First-principles data

As2CaCs2Yb (P-4m2) was studied in hybrid DFT (HSE06), where its computed lowest direct bandgap equals 1.64 eV, its computed band gap with SOC equals 1.04 eV and its computed minimum direct band gap with spin-orbit coupling equals 1.07 eV.